Calculations on AlAsMn2Sc (I4mm) with GGA-PBEsol (remark: another spin order may be lower) yield a total spin moment per formula unit of 3.98 μB. With r2SCAN+SOC, we obtain for cubic double perovskite Ba2FeMoO6 a total spin moment of 4.00 μB/formula unit. Calculations on As4CeNpSr2 (P2/m) with r2SCAN+rVV10 yield a total spin moment per formula unit of 0.00 μB. With r²SCAN, we obtain for IrMnSi2Zr2 (Pmc2_1) a magnetic moment per formula unit of 0.00 μB. Calculations on LiZnTa4O12 (Cmmm) with r²SCAN yield a net moment per formula unit of 0.00 μB. With r2SCAN+U, we obtain for Ti2GeO3 (Imm2) a magnetic moment of 0.00 μB/formula unit. With SCAN, we obtain for CMn2ReSn (P4/mmm) (remark: another spin order may be lower) a total spin moment of 5.07 μB per formula unit. With r²SCAN, we obtain for O6PbTaY (P2_1/c) a net moment of 0.00 μB/formula unit. Calculations on CoHfMnRh (F-43m) with mBEEF (remark: another spin order may be lower) yield a net magnetic moment of 5.20 μB per formula unit. Calculations on Ba3Au2Sc2O5 (I4/mmm) with r²SCAN yield a magnetic moment of 0.00 μB/formula unit. Calculations on Co2CuSn3Zr3 (Imm2) with r²SCAN yield a net magnetisation per formula unit of 0.00 μ_B. Calculations on Cu3Ge4O12Sr (Im-3) with HSEsol yield a magnetic moment of 3.0 μB per formula unit. With r2SCAN+rVV10, we obtain for SbScSe2 (Pm) a total spin moment per formula unit of 0.00 μB. With r²SCAN, we obtain for EuNi2Ga3 (Cmcm) a net magnetisation per formula unit of 0.00 μ_B. With rSCAN, we obtain for V2CrB6 (P6/mmm) a magnetic moment per formula unit of 1.46 μB. With r²SCAN, we obtain for AgInTi4 (Cmmm) a total spin moment per formula unit of 0.00 μB. Calculations on TiZnAl5As7 (P1) with r2SCAN+rVV10 yield a total spin moment of 0.00 μB/formula unit. With r²SCAN, we obtain for As2BeNa4 (R-3m) a magnetic moment of 0.00 μB/formula unit. Calculations on K3MoO8Sc3 (C2/m) with r2SCAN+U yield a net magnetic moment of 0.00 μB/formula unit. Calculations on MnO2 (I4/m) with HSE yield a total spin moment per formula unit of 0.00 μB. With r²SCAN, we obtain for Mg7Nb18O36 (P-3m1) a magnetic moment of 0.00 μB/formula unit. Calculations on Fe2GeS4 (Pmn21) with r²SCAN yield a total magnetic moment of 0.00 μB per formula unit. With r2SCAN+rVV10, we obtain for C2O6RbSc (R-3m) a net magnetic moment of 0.00 μB per formula unit. Calculations on CrF6Zr (I4/mmm) with r²SCAN yield a total magnetic moment of 0.00 μB per formula unit.